According to r²SCAN+rVV10, MgPd3Ag2 (space group P-3m1) has a density of states within about 0.2 eV of the Fermi energy of 0.193 states/eV per atom. According to DFT-r2SCAN, ordered Mg2In2.5Ga0.5 (space group P4/mmm) has a density of states within about 0.2 eV of the Fermi energy of 0.352 states/eV per atom.